compound & symmetry & experiment & method & remark & result \\
\hline
Rb$_{2}$HgF$_{6}$ & Fm$\bar{3}$m & - & HSE & - & calculated minimum direct band gap 2.50 eV; calculated band gap including spin-orbit coupling 2.39 eV \\
Cs2LaCuCl6 & Fm-3m & - & HSE & - & calculated minimum direct band gap 4.34 eV; calculated band gap including spin-orbit coupling 4.08 eV \\
NaSr$_{3}$GaAs$_{2}$Te$_{2}$ & P2$_{1}$/c & - & r2SCANh & - & calculated minimum direct band gap 1.96 eV; calculated band gap including spin-orbit coupling 1.83 eV; crystal density 4.59 g/cm3; decomposition energy (negative if stable) 31 meV per atom \\
Mg$_{2}$VCl$_{6}$ & C2/m & - & r2SCAN+U+rVV10 & - & calculated minimum direct band gap 3.50 eV \\
Tl$_{2}$TmYSe$_{4}$ & P2/m & - & HSE & 4f levels left out & calculated minimum direct band gap 1.86 eV; calculated band gap including spin-orbit coupling 1.49 eV; calculated spin-orbit-corrected direct band-gap energy 1.81 eV \\
CuGa(SO4)2 & C2/m & - & HSE & - & calculated minimum direct band gap 3.92 eV; calculated band gap including spin-orbit coupling 3.72 eV \\
Ba6Rh2AsBr3 & C2/m, monoclinic & - & r2SCAN+rVV10 & - & calculated minimum direct band gap 1.16 eV \\
C14H18Cl2N2Pt & P21/c & - & HSE & - & calculated minimum direct band gap 4.09 eV; calculated band gap including spin-orbit coupling 3.85 eV; calculated spin-orbit-corrected direct band-gap energy 3.89 eV \\
Ba2YCu4O8 & Cmmm & - & HSEsol & - & calculated minimum direct band gap 1.31 eV \\
Sr$_{5}$Mo$_{2}$N$_{7}$ & P$\bar{1}$ & - & r²SCAN & - & calculated minimum direct band gap 1.42 eV \\
ordered W$_{0.25}$Mo$_{0.75}$SeS & P3m1 & - & HSE & - & calculated minimum direct band gap 0.90 eV; calculated band gap including spin-orbit coupling 0.61 eV; calculated spin-orbit-corrected direct band-gap energy 0.61 eV \\
distorted infinite-layer CaFeO$_{2}$ & - & - & HSE & - & calculated minimum direct band gap 2.89 eV \\
BaCaGe & Pnma & - & HSE & - & calculated minimum direct band gap 0.63 eV; crystal density 4.11 g/cm3; decomposition energy (negative if stable) -39 meV per atom \\
LiTl(BF$_{4}$)$_{2}$ & R$\bar{3}$ & - & HSE & - & calculated minimum direct band gap 7.63 eV; calculated band gap including spin-orbit coupling 6.85 eV; calculated spin-orbit-corrected direct band-gap energy 7.08 eV \\
AcGaS$_{3}$ & C2/m & - & HSE & - & calculated minimum direct band gap 2.82 eV; calculated band gap including spin-orbit coupling 2.73 eV; calculated spin-orbit-corrected direct band-gap energy 2.73 eV \\
BaTa2O6 & P4/mmm & BaTa2O6 (orthorhombic): band gap 4.1 eV; BaTa2O6 (tetragonal, P4/mbm): band gap 3.8 eV & HSE & - & calculated minimum direct band gap 4.01 eV; calculated band gap including spin-orbit coupling 3.61 eV; calculated spin-orbit-corrected direct band-gap energy 3.87 eV \\